Task: estimate the r2SCAN+U result for Na$_{5}$MnOF$_{5}$ (R3m).
Answer: gain of a spin spiral over the lowest collinear order 12.6 meV per magnetic atom, twist of the spin spiral 369 ° per nm, period of the spin spiral 10 Å and angle from collinear of the spiral's nearest spins that turn 60 °